With hybrid DFT (HSE06), we obtain for Sr2C2I (P-1, #2) a calculated energy band gap of 0.0 eV.
Calculations on Hf6RuTeSe (P-6) with hybrid DFT (HSE06) yield a calculated energy band gap of 0.0 eV.
Calculations on MgCd3Ga5 (Fmm2, #42) with hybrid DFT (HSE06) yield a calculated energy band gap of 0.0 eV.
With DFT (r2SCAN), we obtain for Ba2MoN2 (P4/nmm) a calculated energy band gap of 0.0 eV.